Ba<sub>3</sub>Au<sub>4</sub>Ga<sub>4</sub>(103) [Immm] by r2SCAN meta-GGA => surface energy 0.7 J/m²
Hf<sub>3</sub>CN(100) [Fddd] by r2SCAN meta-GGA => surface energy 1.9 J/m²
YAlO<sub>3</sub>(120) [Pnma] by r2SCAN meta-GGA => surface energy 1.8 J/m²
Cd4Te3S [R3m], (11-20) surface by r2SCAN+rVV10 => surface energy 0.3 J/m²